Calculated properties

compound & space group & theory & result \\
\hline
Sr-Co-Ga compound SrCoGa$_{5}$ & P4/mmm & DFT (r2SCAN) & Im ε$_{inter}$ at ħω = 0.5 eV 41; Im ε$_{inter}$ at ħω = 0.75 eV 30; Im ε$_{inter}$ at ħω = 1 eV 36; Im ε$_{inter}$ at ħω = 1.25 eV 39; Im ε$_{inter}$ at ħω = 1.5 eV 31; Im ε$_{inter}$ at ħω = 2 eV 35 \\
BiPtTeO$_{6}$ & P$\bar{3}$1c & DFT (r2SCAN) & Im ε$_{inter}$ at ħω = 3 eV 5.7; Im ε$_{inter}$ at ħω = 5 eV 5.4 \\
AgZr$_{4}$S$_{8}$ (silver zirconium sulfide) & R$\bar{3}$m & DFT (r2SCAN) & Im ε$_{inter}$ at ħω = 3 eV 7.3; Im ε$_{inter}$ at ħω = 5 eV 6.4 \\
Ca-Ni compound CaNi$_{5}$ & Imma & DFT (r2SCAN) & Im ε$_{inter}$ at ħω = 3 eV 11; Im ε$_{inter}$ at ħω = 5 eV 5.1 \\
Y-Mn-Al compound YMnAl$_{5}$ & P4/mmm & DFT (r2SCAN) & Im ε$_{inter}$ at ħω = 0.5 eV 46; Im ε$_{inter}$ at ħω = 0.75 eV 53; Im ε$_{inter}$ at ħω = 1 eV 39; Im ε$_{inter}$ at ħω = 1.25 eV 32; Im ε$_{inter}$ at ħω = 1.5 eV 29; Im ε$_{inter}$ at ħω = 2 eV 22 \\
Pd2AuBi2 & Immm & DFT (r2SCAN) & Im ε$_{inter}$ at ħω = 3 eV 17; Im ε$_{inter}$ at ħω = 5 eV 6.8 \\
Mg-Zn-In compound Mg$_{2}$ZnIn & P4/mmm & DFT (r2SCAN) & Im ε$_{inter}$ at ħω = 3 eV 6.2; Im ε$_{inter}$ at ħω = 5 eV 1.4 \\
V$_{2}$CS & R$\bar{3}$m & DFT (r2SCAN) & Im ε$_{inter}$ at ħω = 3 eV 11; Im ε$_{inter}$ at ħω = 5 eV 13 \\
Zr$_{2}$NbMoC$_{4}$ (zirconium niobium molybdenum carbide) & R3m & DFT (r2SCAN) & Im ε$_{inter}$ at ħω = 0.5 eV 44; Im ε$_{inter}$ at ħω = 0.75 eV 51; Im ε$_{inter}$ at ħω = 1 eV 32; Im ε$_{inter}$ at ħω = 1.25 eV 31; Im ε$_{inter}$ at ħω = 1.5 eV 31; Im ε$_{inter}$ at ħω = 2 eV 13 \\
HfRhPtAl & I-4m2 & DFT (r2SCAN) & Im ε$_{inter}$ at ħω = 3 eV 14; Im ε$_{inter}$ at ħω = 5 eV 11 \\
La-Ga-Bi compound La$_{2}$GaBi$_{4}$ & P$\bar{4}$m2 & r2SCAN+rVV10 & Im ε$_{inter}$ at ħω = 0.5 eV 36; Im ε$_{inter}$ at ħω = 0.75 eV 18; Im ε$_{inter}$ at ħω = 1 eV 19; Im ε$_{inter}$ at ħω = 1.25 eV 18; Im ε$_{inter}$ at ħω = 1.5 eV 21; Im ε$_{inter}$ at ħω = 2 eV 21 \\
LaMgIn2 & P4/mmm & DFT (r2SCAN) & Im ε$_{inter}$ at ħω = 3 eV 6.3; Im ε$_{inter}$ at ħω = 5 eV 7.8 \\
Tm-Au compound TmAu & Cmcm & DFT (r2SCAN) & Im ε$_{inter}$ at ħω = 3 eV 4.0; Im ε$_{inter}$ at ħω = 5 eV 6.1 \\
Ca-Pt-In compound CaPt$_{2}$In$_{7}$ & I4/mmm & DFT (r2SCAN) & Im ε$_{inter}$ at ħω = 3 eV 9.2; Im ε$_{inter}$ at ħω = 5 eV 4.3 \\
Fe-Ag-Zn compound FeAgZn$_{2}$ & R$\bar{3}$m & DFT (r2SCAN) & Im ε$_{inter}$ at ħω = 3 eV 14; Im ε$_{inter}$ at ħω = 5 eV 5.0 \\
Ca-Ga-Al compound CaGaAl & P4/nmm & DFT (r2SCAN) & Im ε$_{inter}$ at ħω = 0.5 eV 15; Im ε$_{inter}$ at ħω = 0.75 eV 12; Im ε$_{inter}$ at ħω = 1 eV 9.0; Im ε$_{inter}$ at ħω = 1.25 eV 14; Im ε$_{inter}$ at ħω = 1.5 eV 19; Im ε$_{inter}$ at ħω = 2 eV 31 \\
Rh7Ir5 & Cmmm & DFT (r2SCAN) & Im ε$_{inter}$ at ħω = 3 eV 16; Im ε$_{inter}$ at ħω = 5 eV 4.0 \\
L21 Co$_{2}$HfAl & - & DFT (r2SCAN) & Im ε$_{inter}$ at ħω = 3 eV 15; Im ε$_{inter}$ at ħω = 5 eV 14 \\
BaCoZnP (barium cobalt zinc phosphide) & P4/nmm & r2SCAN+rVV10 & Im ε$_{inter}$ at ħω = 0.5 eV 39; Im ε$_{inter}$ at ħω = 0.75 eV 39; Im ε$_{inter}$ at ħω = 1 eV 30; Im ε$_{inter}$ at ħω = 1.25 eV 21; Im ε$_{inter}$ at ħω = 1.5 eV 14; Im ε$_{inter}$ at ħω = 2 eV 8.3 \\
Y-Rh-Sn compound YRhSn & P$\bar{6}$2m & DFT (r2SCAN) & Im ε$_{inter}$ at ħω = 3 eV 15; Im ε$_{inter}$ at ħω = 5 eV 9.2 \\
Sc-Zn-Sn compound ScZnSn & P6$_{3}$/mmc & DFT (r2SCAN) & Im ε$_{inter}$ at ħω = 0.5 eV 33; Im ε$_{inter}$ at ħω = 0.75 eV 31; Im ε$_{inter}$ at ħω = 1 eV 40; Im ε$_{inter}$ at ħω = 1.25 eV 36; Im ε$_{inter}$ at ħω = 1.5 eV 29; Im ε$_{inter}$ at ħω = 2 eV 19 \\
CaSc2Pd4Zn & R-3m & DFT (r2SCAN) & Im ε$_{inter}$ at ħω = 0.5 eV 124; Im ε$_{inter}$ at ħω = 0.75 eV 45; Im ε$_{inter}$ at ħω = 1 eV 22; Im ε$_{inter}$ at ħω = 1.25 eV 10; Im ε$_{inter}$ at ħω = 1.5 eV 6.3; Im ε$_{inter}$ at ħω = 2 eV 7.4 \\
Sc$_{8}$Ge$_{3}$PS$_{4}$ & R$\bar{3}$m & DFT (r2SCAN) & Im ε$_{inter}$ at ħω = 0.5 eV 8.9; Im ε$_{inter}$ at ħω = 0.75 eV 10; Im ε$_{inter}$ at ħω = 1 eV 9.5; Im ε$_{inter}$ at ħω = 1.25 eV 13; Im ε$_{inter}$ at ħω = 1.5 eV 14; Im ε$_{inter}$ at ħω = 2 eV 14 \\
NiHfTe (nickel hafnium telluride) & Cmcm & r2SCAN+rVV10 & Im ε$_{inter}$ at ħω = 3 eV 10; Im ε$_{inter}$ at ħω = 5 eV 11 \\
Hf-Au-Al compound Hf$_{3}$Au$_{2}$Al$_{4}$ & C2/m & DFT (r2SCAN) & Im ε$_{inter}$ at ħω = 0.5 eV 40; Im ε$_{inter}$ at ħω = 0.75 eV 32; Im ε$_{inter}$ at ħω = 1 eV 30; Im ε$_{inter}$ at ħω = 1.25 eV 27; Im ε$_{inter}$ at ħω = 1.5 eV 25; Im ε$_{inter}$ at ħω = 2 eV 19 \\
Sc-Ti-Ni compound ScTi$_{3}$Ni$_{4}$ & R$\bar{3}$m & DFT (r2SCAN) & Im ε$_{inter}$ at ħω = 0.5 eV 85; Im ε$_{inter}$ at ħω = 0.75 eV 55; Im ε$_{inter}$ at ħω = 1 eV 41; Im ε$_{inter}$ at ħω = 1.25 eV 28; Im ε$_{inter}$ at ħω = 1.5 eV 20; Im ε$_{inter}$ at ħω = 2 eV 13 \\
Sc-Au-Zn-Al compound Sc$_{2}$Au$_{4}$ZnAl & R$\bar{3}$m & DFT (r2SCAN) & Im ε$_{inter}$ at ħω = 0.5 eV 71; Im ε$_{inter}$ at ħω = 0.75 eV 46; Im ε$_{inter}$ at ħω = 1 eV 36; Im ε$_{inter}$ at ħω = 1.25 eV 23; Im ε$_{inter}$ at ħω = 1.5 eV 15; Im ε$_{inter}$ at ħω = 2 eV 7.8 \\
La-Sn-Bi compound La$_{2}$Sn$_{3}$Bi$_{3}$ & Pmmm & r2SCAN+rVV10 & Im ε$_{inter}$ at ħω = 0.5 eV 104; Im ε$_{inter}$ at ħω = 0.75 eV 66; Im ε$_{inter}$ at ħω = 1 eV 40; Im ε$_{inter}$ at ħω = 1.25 eV 25; Im ε$_{inter}$ at ħω = 1.5 eV 19; Im ε$_{inter}$ at ħω = 2 eV 21 \\
Y-Ir-Sn compound Y$_{2}$IrSn$_{4}$ & Amm2 & DFT (r2SCAN) & Im ε$_{inter}$ at ħω = 3 eV 16; Im ε$_{inter}$ at ħω = 5 eV 9.1 \\
BaGdO3 & R-3c & DFT (r2SCAN) & Im ε$_{inter}$ at ħω = 3 eV 0.38; Im ε$_{inter}$ at ħω = 5 eV 0.01 \\
Zr$_{6}$MnSi$_{2}$ (zirconium manganese silicide) & P$\bar{6}$2m & DFT (r2SCAN) & Im ε$_{inter}$ at ħω = 0.5 eV 85; Im ε$_{inter}$ at ħω = 0.75 eV 56; Im ε$_{inter}$ at ħω = 1 eV 42; Im ε$_{inter}$ at ħω = 1.25 eV 35; Im ε$_{inter}$ at ħω = 1.5 eV 27; Im ε$_{inter}$ at ħω = 2 eV 20 \\
Sc-Pd-Al compound ScPd$_{2}$Al & P4/mmm & DFT (r2SCAN) & Im ε$_{inter}$ at ħω = 0.5 eV 26; Im ε$_{inter}$ at ħω = 0.75 eV 26; Im ε$_{inter}$ at ħω = 1 eV 25; Im ε$_{inter}$ at ħω = 1.25 eV 22; Im ε$_{inter}$ at ħω = 1.5 eV 13; Im ε$_{inter}$ at ħω = 2 eV 6.3 \\